At the r2SCAN+rVV10 level, orthorhombic BaDyCuTe$_3$ [Cmcm] shows an α$_V$/3 at 300 K (r2SCAN, full QHA) of 16.2 ×10⁻⁶ K⁻¹, an absolute ratio of negative- to positive-Grüneisen mode contributions to thermal expansion at 300 K, calculated with r²SCAN of 0.00 % and an adiabatic compression heating coefficient at 300 K calculated with r²SCAN including dispersion of 10.15 K/GPa.